Sr2EuRuO6 [P21/c] (at 600 K) was studied in DFT (r2SCAN), where its frequency below which heat is carried (50%) equals 56 cm-1 and its frequency below which heat is carried (90%) equals 160 cm-1. Ba2Ge2Se5 [Pnma, orthorhombic] (temperature: 600 K) was studied in r²SCAN+rVV10, where its frequency below which heat is carried (50%) equals 26 cm-1 and its frequency below which heat is carried (90%) equals 64 cm-1. Within r²SCAN+U, barium ferroniobate (Ba2FeNbO6) [Fm-3m, cubic] (temperature: 600 K) is found to have a frequency below which heat is carried (50%) of 86 cm-1 and a frequency below which heat is carried (90%) of 298 cm-1. KNbS2 [P63/mmc, hexagonal] (temperature: 600 K) was studied in DFT (r2SCAN), where its frequency below which heat is carried (50%) equals 94 cm-1 and its frequency below which heat is carried (90%) equals 165 cm-1. Within r²SCAN+U, MgCoTeO6 [P-31c, trigonal] (temperature: 600 K) is found to have a frequency below which heat is carried (50%) of 90 cm-1 and a frequency below which heat is carried (90%) of 232 cm-1. Within DFT (r2SCAN), Li10Zn4O9 [P42/nmc, tetragonal] (temperature: 300 K) is found to have a frequency below which heat is carried (50%) of 67 cm-1 and a frequency below which heat is carried (90%) of 174 cm-1. Within r²SCAN+rVV10, GaSCl [Pmn21] (at 300 K) is found to have a frequency below which heat is carried (50%) of 60 cm-1 and a frequency below which heat is carried (90%) of 152 cm-1. LiBaAs [P-6m2] (at 600 K) was studied in r²SCAN+rVV10, where its frequency below which heat is carried (50%) equals 58 cm-1 and its frequency below which heat is carried (90%) equals 108 cm-1. Within DFT (r2SCAN), perovskite-type cadmium metagermanate (temperature: 600 K) is found to have a frequency below which heat is carried (50%) of 70 cm-1 and a frequency below which heat is carried (90%) of 292 cm-1. CaBi2O4 [C2/m, monoclinic] (temperature: 600 K) was studied in r²SCAN+rVV10, where its frequency below which heat is carried (50%) equals 51 cm-1 and its frequency below which heat is carried (90%) equals 256 cm-1. Within DFT (r2SCAN), Ti3B4 [Immm] (at 600 K) is found to have a frequency below which heat is carried (50%) of 142 cm-1 and a frequency below which heat is carried (90%) of 259 cm-1. Within DFT (r2SCAN), BaSr2(PO4)2 [R-3m, rhombohedral] (temperature: 300 K) is found to have a frequency below which heat is carried (50%) of 56 cm-1 and a frequency below which heat is carried (90%) of 185 cm-1. SrCaTe2 [P4/mmm, tetragonal] (temperature: 600 K) was studied in r²SCAN+rVV10, where its frequency below which heat is carried (50%) equals 52 cm-1 and its frequency below which heat is carried (90%) equals 99 cm-1. Within r²SCAN+U, MgNiO3 [R-3, rhombohedral] (temperature: 600 K) is found to have a frequency below which heat is carried (50%) of 118 cm-1 and a frequency below which heat is carried (90%) of 299 cm-1. Within r²SCAN+rVV10, β-hafnium chloronitride (temperature: 600 K) is found to have a frequency below which heat is carried (50%) of 72 cm-1 and a frequency below which heat is carried (90%) of 182 cm-1. magnesium orthogermanate (Mg2GeO4) [Pnma, orthorhombic] (temperature: 300 K) was studied in DFT (r2SCAN), where its frequency below which heat is carried (50%) equals 83 cm-1 and its frequency below which heat is carried (90%) equals 189 cm-1. double perovskite LiSm2OsO6 (temperature: 300 K) was studied in DFT (r2SCAN), where its frequency below which heat is carried (50%) equals 50 cm-1 and its frequency below which heat is carried (90%) equals 128 cm-1. Within DFT (r2SCAN), orthorhombic perovskite TbRhO3 (temperature: 600 K) is found to have a frequency below which heat is carried (50%) of 70 cm-1 and a frequency below which heat is carried (90%) of 382 cm-1. Within r²SCAN+rVV10, RbGdTe4 [P4/nbm] (at 300 K) is found to have a frequency below which heat is carried (50%) of 35 cm-1 and a frequency below which heat is carried (90%) of 76 cm-1. LuBi2O4Br [P4/mmm, tetragonal] (temperature: 600 K) was studied in DFT (r2SCAN), where its frequency below which heat is carried (50%) equals 58 cm-1 and its frequency below which heat is carried (90%) equals 324 cm-1. Within r²SCAN+rVV10, CuPt3O8 [R-3m, rhombohedral] (temperature: 300 K) is found to have a frequency below which heat is carried (50%) of 71 cm-1 and a frequency below which heat is carried (90%) of 173 cm-1. Within r²SCAN+U, CaCoP2O7 [P-1, triclinic] (temperature: 600 K) is found to have a frequency below which heat is carried (50%) of 92 cm-1 and a frequency below which heat is carried (90%) of 752 cm-1. Within DFT (r2SCAN), MgIn2GeN4 [I-42m, tetragonal] (temperature: 600 K) is found to have a frequency below which heat is carried (50%) of 80 cm-1 and a frequency below which heat is carried (90%) of 146 cm-1. Within DFT (r2SCAN), LaGeS3 [P21/c, monoclinic] (temperature: 300 K) is found to have a frequency below which heat is carried (50%) of 34 cm-1 and a frequency below which heat is carried (90%) of 82 cm-1. RuAsTe [P21/c, monoclinic] (temperature: 600 K) was studied in DFT (r2SCAN), where its frequency below which heat is carried (50%) equals 80 cm-1 and its frequency below which heat is carried (90%) equals 163 cm-1. dysprosium oxysulfate (Dy2O2(SO4)) [C2/c, monoclinic] (temperature: 300 K) was studied in DFT (r2SCAN), where its frequency below which heat is carried (50%) equals 76 cm-1 and its frequency below which heat is carried (90%) equals 368 cm-1. Within r²SCAN+rVV10, WMoSe2S2 [P3m1, trigonal] (temperature: 600 K) is found to have a frequency below which heat is carried (50%) of 91 cm-1 and a frequency below which heat is carried (90%) of 141 cm-1. Within r²SCAN+U, iron orthotantalate (FeTaO4) [P2/c, monoclinic] (temperature: 600 K) is found to have a frequency below which heat is carried (50%) of 70 cm-1 and a frequency below which heat is carried (90%) of 300 cm-1. hexagonal indium manganite [P63cm, hexagonal] (temperature: 600 K) was studied in r²SCAN+U, where its frequency below which heat is carried (50%) equals 59 cm-1 and its frequency below which heat is carried (90%) equals 231 cm-1. Within DFT (r2SCAN), Mg2InTaO6 [R3, rhombohedral] (temperature: 300 K) is found to have a frequency below which heat is carried (50%) of 65 cm-1 and a frequency below which heat is carried (90%) of 125 cm-1. Within DFT (r2SCAN), YbBi2O4I [P4/mmm, tetragonal] (temperature: 300 K) is found to have a frequency below which heat is carried (50%) of 65 cm-1 and a frequency below which heat is carried (90%) of 282 cm-1. Within r²SCAN+rVV10, Rb2NaRhCl6 [P-3m1, trigonal] (temperature: 300 K) is found to have a frequency below which heat is carried (50%) of 32 cm-1 and a frequency below which heat is carried (90%) of 107 cm-1.